With r2SCAN, we obtain for NaYO$_{2}$ (sodium yttrium oxide) (C2/c) a total spin moment of 0.00 μB per formula unit.
With r2SCAN, we obtain for Heusler Co$_{2}$MnSn a total spin moment of 5.2 μB per formula unit.
With r2SCAN+rVV10, we obtain for K2NiF4-type Ba$_{2}$RuO$_{4}$ (I4/mmm) (remark: the magnetic order is undecided) a total spin moment of 2.0 μB per formula unit.
With SCAN, we obtain for SrRuO$_{3}$ (SRO) (I4/mcm) a total spin moment of 2.0 μB per formula unit.
Calculations on ReRu$_{2}$Ir$_{5}$ (P4/mmm) with r2SCAN yield a total spin moment of 0.00 μB per formula unit.
With r2SCANh, we obtain for LaB3O6 (C2/c) a total spin moment of 0.00 μB per formula unit.
Calculations on KNpTeSe (R3m) with r2SCAN+rVV10 yield a total spin moment of 4.0 μB per formula unit.
Calculations on NaCu$_{2}$Te$_{2}$ (P$\bar{3}$m1) with LDA yield a total spin moment of 0.00 μB per formula unit.
With r2SCAN+rVV10, we obtain for LaScC (Pmmn) a total spin moment of 0.00 μB per formula unit.
Calculations on Zr$_{5}$CrN$_{6}$ (Pmmm) with optB88-vdW (remark: another spin order may be lower) yield a total spin moment of 2.46 μB per formula unit.
With r2SCAN+rVV10, we obtain for Ge4Te3S (C2/m) a total spin moment of 0.00 μB per formula unit.
With optB86b-vdW, we obtain for HfTe$_{4}$ (P2$_{1}$/m) a total spin moment of 0.00 μB per formula unit.